Computed values

formula; symmetry; system; method; remark; result
orthorhombic NbRuAu; Cmcm; -; r²SCAN; -; resistivity–mean free path product along the worst axis 49.6 ×10⁻¹⁶ Ω m²
orthorhombic ordered Ta₀.₅Nb₀.₅CuAl (110); Amm2; -; r²SCAN; -; γ_surf 2.28 J m⁻²
monoclinic RbMnF₄·H₂O (101); C2/c; terminated by Rb over FH; r2SCAN+U; -; γ_surf 0.30 J m⁻²
Pb2(BO3)Br; P321; holes; HSE06 + SOC; -; "S (600 K, doping 1e+18 cm⁻³) 739 μV K⁻¹; S (600 K, doping 1e+19 cm⁻³) 541 μV K⁻¹; S (600 K, doping 1e+20 cm⁻³) 345 μV K⁻¹; S (600 K, doping 1e+21 cm⁻³) 162 μV K⁻¹"
tetragonal MnPdPt₂; P4/mmm; -; r²SCAN; -; "elastic modulus c11 276 GPa; elastic modulus c12 180 GPa; elastic modulus c13 161 GPa; elastic modulus c33 261 GPa; elastic modulus c44 103 GPa; elastic modulus c66 119 GPa"
rhombohedral Ni₂Cu₄Al; R3m; -; LDA; doubtful; spin polarization ratio near the Fermi energy -18.47 %
monoclinic Tl₂CrNp₂S₆; C2/m; -; r2SCAN+rVV10; -; "cohesive energy 4.63 eV/atom; mass density 6.49 g cm⁻³"
Fe2Rh9Cu; P4/mmm; -; r²SCAN; -; density of states at the Fermi energy 0.94 per eV per atom
monoclinic MnNi₅Rh₄; C2/m; -; r²SCAN; -; "electric field gradient Vzz at Mn 1.50 ×10²¹ V/m²; EFG asymmetry parameter η at the Mn site 0.85; size of the Mn NMR quadrupolar coupling CQ 12.0 MHz; Mn NQR frequency ν_NQR (highest line) 3.24 MHz"
tetragonal Sr₂FeO₃Br; P4/nmm; -; r2SCAN+U+rVV10; -; largest sphere-integrated spin magnetic moment 3.76 Bohr magnetons
monoclinic ordered Hf₁.₅Zr₀.₅O; C2/m; -; HSEsol; -; average DOS within approximately ±0.4 eV of the Fermi level 0.252 states/eV per atom
monoclinic C₁₇H₁₉ClN₂O₃; C2; -; r2SCAN+rVV10; -; "electric field gradient Vzz at N -4.00 ×10²¹ V/m²; EFG asymmetry parameter η at the N site 0.09; size of the N NMR quadrupolar coupling CQ 1.98 MHz; N NQR frequency ν_NQR (highest line) 1.53 MHz; electric field gradient Vzz at Cl 2.25 ×10²¹ V/m²; EFG asymmetry parameter η at the Cl site 0.12"
trigonal Ir₇Ni₂; P-31m; -; WC; -; average DOS within approximately ±0.2 eV of the Fermi level 1.230 states/eV per atom
orthorhombic TaCr₂B₄; Immm; -; r²SCAN; -; mean atomic volume 8.9 Å3/atom
Ba2Co(AsO4)2; P-1; at 600 K; r2SCAN+U; -; "lattice thermal conductivity (κl) along [100] 1.4 W/(m·K); lattice thermal conductivity along the b axis 1.0 W/(m·K); lattice thermal conductivity along the c axis 1.0 W/(m·K)"
orthorhombic elemental rubidium; Fddd; -; r²SCAN; -; density of states at the Fermi energy 0.89 per eV per atom
MgAgAs-type ErAuSn; -; -; r²SCAN; -; formation energy from the elements -0.96 eV/atom
SrCu2Sn2; C2/m; +2% uniaxial strain along [001], other dimensions held; GGA-PBEsol; -; lowest zone-center optical phonon frequency (negative if imaginary) 91.59 cm^-1
Zr5SiSb2; I4/mcm; -; r²SCAN; -; "Im ε_inter at ħω = 0.5 eV 63; Im ε_inter at ħω = 0.75 eV 49; Im ε_inter at ħω = 1 eV 36; Im ε_inter at ħω = 1.25 eV 28; Im ε_inter at ħω = 1.5 eV 18; Im ε_inter at ħω = 2 eV 16"
rhombohedral BaNiCr₂O₈; R-3; T = 300 K; r2SCAN+U; -; "lattice thermal conductivity (κl) along [100] 3.1 W/(m·K); lattice thermal conductivity along the b axis 3.1 W/(m·K); lattice thermal conductivity along the c axis 1.9 W/(m·K)"
Mo₂GaC MAX phase; -; +2% strain along [1-100], no Poisson relaxation; r²SCAN; -; lowest zone-center optical phonon frequency (negative if imaginary) 77.75 cm^-1
Zr4C2Sb; Cmcm; -; r²SCAN; -; "NN Zr–C separation 2.30 Å; NN Zr–Sb separation 2.83 Å"
t-tellurium; -; Te self-interstitial, under the most favorable growth conditions for the defect; r2SCAN+rVV10 with HSE06 band edges; -; defect formation energy with EF halfway between the VBM and CBM 2.03 eV
orthorhombic C₄H₄N₂O₁₀V₄Zn; Cmcm; -; r2SCAN+rVV10; -; "mean net atomic charge of Zn from Bader analysis 1.43 e; mean net atomic charge of V from Bader analysis 2.22 e; mean net atomic charge of C from Bader analysis 0.58 e; mean net atomic charge of O from Bader analysis -1.05 e; mean net atomic charge of N from Bader analysis -1.32 e; mean net atomic charge of H from Bader analysis 0.12 e"